According to linear response in r2SCAN, LaRhAs (space group I4<sub>1</sub>md, tetragonal) (spin-orbit: if heavy) has an electron-phonon coupling constant λ of 0.60.
According to linear response in r2SCAN, LiSc4O5 (space group I4/m) has an electron-phonon coupling constant λ of 0.46.